Crystal	Symmetry	Theory	Formation energy per atom [eV atom⁻¹]
Hf3NbC4	Pmmm	LDA	-0.94
KCuThS₃	#63	r2SCAN	-1.70